DFT-r2SCAN gives Pd3Zn8 (C2/m, #12) a hull distance of 7 meV per atom, a cohesive energy per atom of 2.58 eV per atom, a DOS at the Fermi level of 0.24 per eV per atom, an unrenormalised electronic heat capacity coefficient of 6.3 mJ/(mol K²) and a mass density of 9.14 g/cm3.